{"compound": "TaMn₂Fe₆ (112̄3) surface", "space_group": "R3̄, no. 148", "method": "r2SCAN", "electron work function [eV]": 4.03}
{"compound": "Sr₂CaGaN₃", "space_group": "P4/mmm, no. 123", "system": "+5.4% shear strain between [110] and [001]", "method": "r2SCAN", "mean distance to the closest neighbouring atom [Å]": 2.161, "shortest Sr nearest-neighbour distance [Å]": 2.394, "maximum distance from Sr to its first-shell neighbors [Å]": 2.693}
{"compound": "Sc₂Te₃", "space_group": "Fddd, no. 70", "method": "r2SCAN", "enthalpy of formation [eV/atom]": -1.44}
{"compound": "Fe₄RhIr₃", "space_group": "Pmmm, no. 47", "method": "r2SCAN", "electronic density of states N(E_F) with SO coupling [per eV per atom]": 0.26, "cohesive energy E_c including the spin-orbit interaction [eV/atom]": 5.55}
{"compound": "AuAl", "space_group": "P6̄m2, no. 187", "method": "r2SCAN", "volume [A^3/atom]": 18.6}
{"compound": "θ-Ni₂Si (101̄3) surface", "space_group": "P6₃/mmc, no. 194", "system": "no spin", "lab value": "Ni2Si (Pnma): work function = 4.94 eV", "method": "r2SCAN", "electron work function [eV]": 4.79}
{"compound": "hexagonal Ti(101̄1)/orthorhombic PtF₄(010)", "method": "r²SCAN+rVV10", "shortest nearest-neighbor distance across the interface [Å]": 1.81}
{"compound": "La₅ScMg₆", "space_group": "Cmmm, no. 65", "method": "r2SCAN", "mean atoms-in-molecules (AIM) charge on La [e]": 0.61, "mean atoms-in-molecules (AIM) charge on Sc [e]": 0.85, "mean atoms-in-molecules (AIM) charge on Mg [e]": -0.65}
{"compound": "Tb₂CuGe₄O₁₂", "space_group": "P1̄, no. 2", "system": "at 600 K", "method": "r2SCAN", "frequency at 50% cumulative lattice thermal conductivity for 100 nm grains [cm⁻¹]": 57, "frequency at 90% cumulative lattice thermal conductivity for 100 nm grains [cm⁻¹]": 256}
{"compound": "LiAgNpBr₆", "space_group": "P3̄1c, no. 163", "method": "r²SCAN+rVV10", "density-of-states mass of conduction electrons [mₑ]": 10, "effective DOS N_c (T = 300 K) [per cm³]": 8.5e+20, "energy distance to the next-lowest conduction band with the same spin orientation [eV]": 0.00, "energy separation to the opposite-spin conduction band minimum [eV]": 0.66, "hole effective mass [mₑ]": 6.1, "density-of-states mass m_d* for holes [mₑ]": 7.5}
{"compound": "La2Ni3CuSn4", "space_group": "P-4m2", "method": "r2SCAN", "5d orbital population per La atom (occupied states)": 2.2, "mean energy of the filled lanthanum 5d states measured from the Fermi level [eV]": -2.35, "4f orbital population per La atom (occupied states)": 0.2, "mean energy of the filled lanthanum 4f states measured from the Fermi level [eV]": -1.58, "3d orbital population per Ni atom (occupied states)": 8.9, "mean energy of the filled nickel 3d states measured from the Fermi level [eV]": -1.73}
{"compound": "CIN", "space_group": "R3m, no. 160", "system": "at 4 GPa", "method": "LDA", "volume [A^3/atom]": 18.7}
{"compound": "Ca2RhPdSn4", "space_group": "Amm2", "method": "r2SCAN", "bulk elastic modulus [GPa]": 69}
{"compound": "Sr2PbO4-type Cd₂SnO₄", "system": "+2.4% biaxial strain in the (100) plane", "method": "r²SCAN+SOC", "E_strain [meV per atom]": 10.65, "mean in-plane stress (negative in compression) [GPa]": 5.398}
{"compound": "V₂MoS₆", "space_group": "C2/m, no. 12", "method": "r²SCAN+rVV10", "average volume of vanadium atoms by Bader partitioning [Å3]": 8.4, "average volume of molybdenum atoms by Bader partitioning [Å3]": 12.4, "average volume of sulfur atoms by Bader partitioning [Å3]": 21.9}
{"compound": "AlC₂P", "space_group": "P4̄m2, no. 115", "method": "r2SCAN", "calculated VBM–CBM gap [eV]": 1.28}